Calculated properties

Task: estimate the r²SCAN+DMFT at 600 K with no U on the anions result for CrO2 (Cmcm) (double counting: following, bands: r2scan, kelvin: 600, wavelength: 633) (remark: as a metal, which may be false).
Answer: paramagnetic-phase gap from DMFT optics 0.0 eV, DMFT reflectance at 633 nm 19 %, DMFT absorption coefficient at 633 nm 16.9 per μm, DMFT optical spectral weight below 0.5 eV relative to band theory 35 %, DMFT-calculated solar-weighted absorptance of the optically smooth metal 76 % and DMFT luminous transmittance of a 10 nm thick metallic film 72 %